Calculated properties

| Formula | Space group | System | Method | Result |
|---|---|---|---|---|
| CoNi4Zn | P4/mmm | - | DFT-r2SCAN | maximum spin moment within an atomic sphere 2.02 μB |
| Mn2Ge | P-62m | (11-21) surface, ending in MnGe over Mn and, on the other side, ending in 2 Ge over 2 Mn | DFT-r2SCAN | avg. surface energy γ_s 1.26 J m-2; mean tensile surface stress averaged over in-plane directions 0.3 N/m |
| Li3CeBi2 | P-3m1 | at T = 300 K | DFT-r2SCAN | lattice thermal conductivity κ_L of an individual 100 nm crystallite along the a axis 3.2 W m⁻¹ K⁻¹; lattice thermal conductivity κ_L of an individual 100 nm crystallite along the b axis 3.2 W m⁻¹ K⁻¹; c-axis lattice thermal conductivity of a single 100 nm grain 2.2 W m⁻¹ K⁻¹ |
| Tl2SiTe3 | P-1 | - | r2SCAN+rVV10 | E above hull 22 meV atom⁻¹; crystal binding energy relative to isolated atoms 3.08 eV atom⁻¹; volumetric mass density 6.70 g/cc; formation energy with SOC -0.196 eV atom⁻¹ |
| C5H6N4OS | C2/c | - | r2SCAN+rVV10 | absolute value of eQV_zz/h at the sulfur nucleus 32.9 MHz; position of the highest-frequency peak in the sulfur NQR spectrum 18.3 MHz |
| Ba8HfTi7O24 | I4mm | - | DFT-r2SCAN | electron effective mass 0.75 m_e |
| VMoCoPt | Pmmm | - | DFT-r2SCAN | absolute value of eQV_zz/h at the molybdenum nucleus 0.824 MHz; position of the highest-frequency peak in the molybdenum NQR spectrum 0.245 MHz; Co-site V_zz 0.77 ×10²¹ V/m²; absolute value of eQV_zz/h at the cobalt nucleus 7.83 MHz |
| LiCuO2 | C2/m | - | DFT-r2SCAN | RMS atomic displacement (O, a axis, 298 K) 0.108 angstrom; r.m.s. amplitude of vibration of oxygen parallel to the b axis at 298 K 0.071 angstrom; 298 K rms displacement ⟨u_c²⟩^(1/2) of oxygen atoms 0.080 angstrom |